Calculated properties

CaGe2O5 (P-1, triclinic) by derived from the RPA on formation and cohesion (on r2SCAN's orbitals) → ΔEf per O atom (RPA) -3.75 eV